First-principles data

* rubidium magnesium chloride in Pm-3m, -1% equibiaxial strain in (110): PET-OMAD-S+D3(BJ) (machine-learned potential) strain energy 1.140 meV per atom, avg. in-plane stress (+ = tension) -0.791 GPa